First-principles data

## Fe$_{2}$V$_{3}$Sb(PO$_{4}$)$_{6}$ (space group P1)
r²SCAN+U results
single-crystal elastic constant C44: 53.9 GPa
single-crystal elastic constant C55: 56.4 GPa
single-crystal elastic constant C66: 54.6 GPa
single-crystal elastic constant C14: 0.2 GPa
single-crystal elastic constant C15: 10.5 GPa
single-crystal elastic constant C16: 1.9 GPa

## YBiMg$_{2}$O$_{6}$ (space group R3)
r2SCAN results
single-crystal elastic constant C11: 249 GPa
single-crystal elastic constant C12: 107 GPa
single-crystal elastic constant C13: 74.7 GPa
single-crystal elastic constant C33: 193 GPa
single-crystal elastic constant C44: 77.9 GPa
single-crystal elastic constant C14: 2.5 GPa

## Ca$_{5}$Mg$_{2}$Zn (space group Pbam)
r2SCAN results
single-crystal elastic constant C44: 18.2 GPa
single-crystal elastic constant C55: 19.0 GPa
single-crystal elastic constant C66: 6.1 GPa

## BaSm$_{2}$O$_{4}$ (space group Pnma)
r2SCAN results
single-crystal elastic constant C11: 156 GPa
single-crystal elastic constant C12: 71.8 GPa
single-crystal elastic constant C13: 65.0 GPa
single-crystal elastic constant C22: 244 GPa
single-crystal elastic constant C23: 87.0 GPa
single-crystal elastic constant C33: 188 GPa